Simulation summary

Compound & Space group & Functional & Result \\
\hline
Ga₂NAs & P3m1 & RPBE & conventional cell volume (4 atoms) 71.56 Å³; volume per atom 17.89 Å³ \\
AlPS2Se2 & P1 & r2SCAN & volume of the unit cell (Z = 1) 149.1 Å³ \\
liberite (BeLi₂SiO₄) & - & r2SCAN & unit cell volume (Z = 2) 140.5 Å³ \\
Nd₄O₅Te & I4̄ & PBE & unit cell volume (Z = 2) 382.6 Å³ \\
AlGaSb₂ & P3m1 & PET-MAD-S 1.6 (machine-learned potential) & unit-cell volume 116.9 Å³; number of formula units Z 1 \\
Al₂Ga₄PSb₂As₃ & P1 & PET-OMat-S (machine-learned potential) & volume of the conventional unit cell 302.1 Å³; number of atoms in the cell 12; volume per atom 25.17 Å³ \\
SrMgAl4 & P6/mmm & vdW-DF-cx & cell volume 133.8 Å³; number of formula units Z 1 \\
Th₂N₃H & P3m1 & HSE06 & unit cell volume (6 atoms) 84.90 Å³ \\
Ag3RhHfO5 & Cmcm & r2SCAN & unit cell volume 522.4 Å³; number of atoms in the cell 40 \\
AgPt₂ & P2₁/m & EAM (force field) & unit-cell volume 183.5 Å³; number of formula units Z 4; volume per atom 15.29 Å³ \\
Zr2N2Se & P63/mmc & HSE06 & unit-cell volume 151.3 Å³; number of atoms in the cell 10 \\
Ge₂SnS₃ & P3̄m1 & PET-OMAD-S (machine-learned potential) & cell volume V 122.8 Å³; number of formula units Z 1; volume per atom 20.46 Å³ \\